crystal; symmetry; system; functional; remark; result; experiment
rock-salt ZnTe; Fm-3m, #225; -; BEEF-vdW; -; "D(E) averaged from about 0.2 eV below to about 0.2 eV above E_F 0.572 states/eV per atom; Fermi velocity averaged over the Fermi surface 5.805 10⁵ m/s; isotropic shear modulus μ (Hill approximation) 17.79 GPa; E_VRH 47.35 GPa; elastic stiffness constant C11 75.93 GPa; elastic stiffness constant C12 31.93 GPa"; ZnTe (F-43m): shear modulus = 23.5 GPa, Young's modulus = 61.3 GPa (bulk sample, nanoindentation)
RhPt₃Pd₃(0001) slab; R-3, #148; d_slab = 9.0 Å; r2SCAN+SOC; -; D(E) averaged from about 0.2 eV below to about 0.2 eV above E_F 1.790 states/eV per atom; -
PbTe2; I4/mcm; -; DFT-LDA; -; D(E) averaged from about 0.2 eV below to about 0.2 eV above E_F 0.142 states/eV per atom; -
LaCoO₃; Imma, #74; -; BEEF-vdW; -; D(E) averaged from about 0.2 eV below to about 0.2 eV above E_F 0.298 states/eV per atom; -
NiAu2Zn3; P4/mmm; -; DFT (PBEsol); -; "D(E) averaged from about 0.2 eV below to about 0.2 eV above E_F 0.348 states/eV per atom; ω_p ∥ c 6.833 eV; bulk resistivity × MFP, directional mean 8.774 10⁻¹⁶ Ω m²; ρ_0λ within the basal plane 7.938 10⁻¹⁶ Ω m²; ρλ product along [001] 11.12 10⁻¹⁶ Ω m²"; -
YPd2Ga; Pnma; (001) surface, 8.3 Å film; HSE06 hybrid DFT; -; D(E) averaged from about 0.2 eV below to about 0.2 eV above E_F 0.414 states/eV per atom; -
ZrMoN₂; R-3m, #166; -; DFT (PBEsol); -; "D(E) averaged from about 0.2 eV below to about 0.2 eV above E_F 0.529 states/eV per atom; Fermi velocity averaged over the Fermi surface 4.956 10⁵ m/s"; -
fcc Ca; Fm-3m, #225; under uniaxial strain of +3% in the [111] direction; HSEsol; -; "D(E) averaged from about 0.2 eV below to about 0.2 eV above E_F 0.963 states/eV per atom; Fermi velocity averaged over the Fermi surface 5.654 10⁵ m/s"; -
InBSb2; P-4m2; +2% uniaxial strain along [100], other dimensions held; r2SCAN meta-GGA; -; "D(E) averaged from about 0.2 eV below to about 0.2 eV above E_F 0.085 states/eV per atom; strain-induced change in total energy 3.317 meV per atom; uniaxial stress σ (positive in tension) 1.954 GPa"; -
MnPt₅; Cmmm, #65; -1% equibiaxial strain in (010); SCAN+rVV10; -; "D(E) averaged from about 0.2 eV below to about 0.2 eV above E_F 0.751 states/eV per atom; spin polarization near the Fermi level 19.99 %; max. atomic spin moment m_s 4.092 Bohr magnetons"; -
WHfO4; Imm2; on the lattice of WTiO4; SCAN+rVV10; -; D(E) averaged from about 0.2 eV below to about 0.2 eV above E_F 0.240 states/eV per atom; -
NiCu2; C2/m; -; optB88-vdW; -; D(E) averaged from about 0.2 eV below to about 0.2 eV above E_F 0.756 states/eV per atom; -
TiPtS₂Te₂; P3m1, #156; constrained to the SnPtS₂Te₂ lattice; HSE06 hybrid DFT; -; D(E) averaged from about 0.2 eV below to about 0.2 eV above E_F 0.355 states/eV per atom; -
BaMgAu; P-62m, #189; under uniaxial strain of +3% in the [11-20] direction; DFT-LDA; doubtful: the cells may differ in a second way, such as a distortion that only some of them made, so their differences needn't come from the stated change; D(E) averaged from about 0.2 eV below to about 0.2 eV above E_F 0.743 states/eV per atom; -
PdAu₄Sn; C2/m, #12; +0.75% equibiaxial strain in (010); DFT (PBEsol); -; "D(E) averaged from about 0.2 eV below to about 0.2 eV above E_F 0.354 states/eV per atom; strain-induced change in total energy 0.636 meV per atom; mean in-plane stress σ_∥ (positive = tensile) 0.718 GPa"; -
MoRe₈; I4/mmm, #139; -; HSE06 hybrid DFT; -; D(E) averaged from about 0.2 eV below to about 0.2 eV above E_F 0.752 states/eV per atom; -